Calculated properties

Formula; Space group; Theory; Result
rhombohedral GaO6ScZn3; R3m, #160; r²SCAN; "unit cell volume (hexagonal axes) 378.8 Å³; number of atoms in the cell 33"
Tl3NbBr2F6; P-3m1; r²SCAN; "unit cell volume 272.4 Å³; number of atoms in the cell 12; volume per atom 22.70 Å³"
monoclinic Co2GeIr2Si3; Pm, #6; PBEsol; "unit cell volume 102.7 Å³; number of atoms in the cell 8; volume per atom 12.83 Å³"
cubic GaGeNb6; Pm-3, #200; MS-PBEl; unit cell volume (Z = 1) 136.0 Å³
orthorhombic AuBa2Cu; Amm2, #38; r²SCAN; "unit cell volume 265.7 Å³; number of atoms in the cell 8"
tetragonal GeSb2Se4; I-4m2, #119; PBEsol; unit cell volume (14 atoms) 355.3 Å³
KLaSn2O6; P4/mmm; r²SCAN; unit cell volume (10 atoms) 134.3 Å³
Ag2CuPS4; I-42m; rVV10+U; "unit cell volume 333.1 Å³; number of formula units Z 2"
Cs2Y2S3O; Pm; r²SCAN; unit cell volume (8 atoms) 215.4 Å³
monoclinic K2O3SbTl; Cm, #8; r²SCAN; "unit cell volume 337.7 Å³; number of formula units Z 2; volume per atom 24.12 Å³"
orthorhombic mercury hydroxyfluoride; P212121, #19; r²SCAN; "unit cell volume 204.3 Å³; number of atoms in the cell 16; volume per atom 12.77 Å³"
V9GaSn2; P-3c1; r²SCAN; "unit cell volume 365.5 Å³; number of atoms in the cell 24; volume per atom 15.23 Å³"